Simulation summary

monoclinic BaTcO4I (No. 12) | r2SCAN+rVV10 | ΔE_hull: 40 meV/atom | E_coh: 5.08 eV per atom | crystallographic density D_x: 4.21 g/cm³ | ΔE_f with SOC: -1.971 eV per atom
Pb2ZnPuO8 (C2/m) | r²SCAN | ΔE_hull: 72 meV/atom | E_coh: 4.34 eV per atom | crystallographic density D_x: 8.41 g/cm³ | ΔE_f with SOC: -1.576 eV per atom